First-principles data

Q: What does r²SCAN give for tetragonal PaBaLi₂F₈ in I4̄, no. 82?
A: The DOS effective mass md* of the conduction band is 25 m0, the 300 K effective density of conduction-band states NC is 3.1e+21 cm^-3, the energy difference from the first conduction band to the next with the same spin is 0.15 eV, the exchange splitting between the conduction band minima of the two spin channels is 0.66 eV, the density of states effective mass of holes is 25 m0 and the effective DOS Nv (T = 300 K) is 3.2e+21 cm^-3.